Crystal; Space group; Theory; Result
KBiSe2; R-3m; revPBE; "conventional cell volume (hexagonal axes) 390.2 Å³; number of atoms in the cell 12"
La2MgCo2; P4/mbm; r2SCAN; "conventional cell volume 239.8 Å³; number of atoms in the cell 10; volume per atom 23.98 Å³"